Crystal	Space group	Case	Theory	Remark	Result
BaCl2·H2O	Pnma	-	DFT-r2SCAN	-	εs 9
intermetallic BaZnGaAl2	I4mm	-	DFT-r2SCAN	-	CIE 1976 lightness 81; CIE 1976 a* coordinate -3; yellowness (b*) 1; C* value in CIELAB color space 3
Cd3Hg2S3Se2	Imm2	-	mBJ	-	average electron effective mass 0.16 mₑ
amorphous Sn34Al32In20Ga14 oxide	-	-	r2SCAN+rVV10	a learned potential made the glass	average Al Born effective charge Z* 2.92 e; average Ga Born effective charge Z* 2.96 e; average In Born effective charge Z* 3.28 e; average O Born effective charge Z* -2.01 e; average Sn Born effective charge Z* 4.00 e
intermetallic CrAu6Zn2	P-1	-	DFT-r2SCAN	-	shortest Au–Zn distance 2.68 Å; shortest Cr–Au distance 2.78 Å
Y6RhSn2	P-62m	-	DFT-r2SCAN	-	shortest Y–Rh distance 2.88 Å; shortest Y–Sn distance 3.25 Å
NdMoO4Cl	Pbam	-	DFT-HSE06	4f levels left out	calculated smallest direct band-gap energy Eg,dir 4.10 eV
amorphous silicon boron oxynitride (Si0.77B0.23O0.79N0.73)	-	-	r2SCAN+rVV10	a learned potential made the glass	harmonic specific heat at 500 K 1.01 J/g·K; harmonic specific heat at 600 K 1.09 J/g·K
Ba5SrTi4O14	Amm2	-	DFT-r2SCAN	-	cell volume per atom 14 Å³ per atom
intermetallic IrPdCuGa (110)	F-43m	10.6 Å thick film	DFT-PBEsol	-	density of states within about 0.2 eV of the Fermi energy 0.572 states/eV per atom
Sr2UNpN6	C2/m	-	DFT-r2SCAN	-	interband imaginary permittivity ε″ at 3 eV 5.7; interband imaginary permittivity ε″ at 5 eV 7.7
ScLuGe2O7	C2	-	DFT (LDA)	doubtful: it includes the strain energy of another functional's geometry	ΔEf -2.9 eV atom⁻¹
CsKBrI	R3m	-1% uniaxial strain along [0001]	DFT-PBEsol	-	εs 6
Sn3Mg4Ge3O16	P3m1	neutral O vacancy defect (VO) (next to 2 Ge and 1 Mg), 26 atoms per supercell, pure elements as reference	DFT-r2SCAN	-	energy of formation 4.4 eV
calcium chromium nitride (Ca3CrN3)	Cmcm	(010) facet, top layer Ca, then Ca2N3, from the bulk band edges	DFT-HSE06	The ionisation energy lies outside the usual range, so it may be wrong	surface EA 0.7 eV
titanium tin oxide (TiSn2O4)	P4_2/mbc	F substitutional on O (FO), 8h site at (0.1, 0.62, 0)	r2SCAN with HSE06 band edges	-	zero-phonon transition energy for hole capture by the q = 0 defect 1.40 eV; Franck-Condon shift dFC for capture of a hole by a center of charge 0 0.55 eV; ⟨ħω⟩ (h⁺ capture, initial q = 0) 67 meV; lower limit on the Huang–Rhys factor for hole capture by a center of charge 0 8.1; classical barrier ΔEb for non-radiative hole capture in the 0 charge state 0.33 eV; Eem (radiative h⁺ capture, initial charge 0) 0.85 eV